| formula | space group | case | method | remark | result |
|---|---|---|---|---|---|
| TlRhVCl6 | P312, trigonal | - | r2SCAN+U+rVV10 | - | effective density of valence states at 300 K 2.6e+20 per cm³; distance to the next valence band of its spin 0.01 eV; distance to the valence top of the other spin 1.13 eV |
| Tutton's salt Tl2Fe(SO4)2·6H2O | - | - | r2SCAN+U | - | bulk modulus 27 GPa |
| MgBeTe2 | I-42d, tetragonal | at 300 K | r2SCAN+rVV10 | - | cubic forces at classical thermal displacements percent of harmonic 20; four phonon percent of heat carrying phonons scattering 13; tunnelling percent of conductivity 1 |
| Nb6InSn | Amm2, orthorhombic | - | r²SCAN | metallic, and in good metals electrons carry most of the heat | bulk over shear modulus 2.57; longitudinal sound speed 5.27 km/s; transverse sound speed 2.67 km/s; mean sound speed 2.99 km/s; Debye temperature 335 K; minimum lattice thermal conductivity 0.84 W/(m K) |